First-principles data

With DFT (r2SCAN), we obtain for Al4Co5 (I4/mmm) (lattice fixed to that of Fe4Co5) an average nearest-neighbour interatomic distance of 2.392 Å and an avg. NN distance at the Al site (8 neighbors) of 2.484 Å.
With PET-OMat-S (machine-learned potential), we obtain for Mn2CoAl3 (P4/mmm) a formation energy of -0.39 eV per atom.
Calculations on ZnTe (P6_422) (external pressure of 8 GPa) with GLLB-SC yield a CBM effective mass of 0.23 m0. Measurements on ZnTe (F-43m) at ambient pressure find an electron mass of 0.12 m_e (weighted average over directions).
Calculations on CdTi(SO4)3 (R3c) with DFT (r2SCAN) yield an n-type DOS effective mass of 14 m0, a Nc at 300 K of 1.3e+21 per cm³, a CB1–CB2 separation of 0.00 eV, a hole effective mass of 13 m0, a valence band DOS mass of 20 m0 and an effective density of states at the valence band edge at 300 K of 2.2e+21 per cm³.
Calculations on a PtAl3(010) slab (Pnma) (slab thickness = 11.5 Å) with hybrid DFT (HSE06) yield an E_vac − EF of 3.82 eV.
With DFT (r2SCAN), we obtain for La3Rh4Ga2 (C2/m) a real part of the relative permittivity at 633 nm of 1.1 and an Im(ε) at 633 nm of 20.
With r2SCAN+rVV10, we obtain for Cs2CuI3 (C2/c) an average volume per atom of 43.1 Å^3/atom.
Calculations on NiPdSn (P2_1/m) with DFT (r2SCAN) yield an average Bader volume per Ni atom of 12.3 Å^3, an average Bader volume per Pd atom of 17.8 Å^3 and an average Bader volume per Sn atom of 16.7 Å^3.
With r2SCAN+rVV10, we obtain for Ag2InGaS4 (I-4) a ρ of 4.83 g cm⁻³, an energy relative to competing phases of 0 meV/atom and an energy of cohesion of 3.63 eV per atom.
With r2SCAN+D3(BJ)-ATM, we obtain for Rb2AgZrOF5 (I4mm) a min. optical phonon freq. at Γ (imag. as negative) of -60.49 1/cm, an average electronic part of the relative permittivity of 2.519, a zero-frequency electronic refractive index (directional average) of 1.587 and a signed birefringence (nε − nω) of 0.102.
Calculations on MgSnTeO6 (P-31c) with DFT (r2SCAN) yield an rms displacement of O along c at 298 K of 0.072 Å and an rms displacement of O perpendicular to c at 298 K of 0.067 Å.
With DFT (r2SCAN), we obtain for CsNaPdH2 (I4mm) ((001) biaxial strain, ε = +1.5%) a unit-cell parameter a of 3.998 Å, a cell length c of 14.41 Å, a ρ of 3.812 g cm⁻³, an average nearest-neighbour interatomic distance of 2.172 Å, a shortest bond length from H to its first coordination sphere of 1.659 Å and a longest H–neighbour distance in the first coordination sphere of 1.686 Å.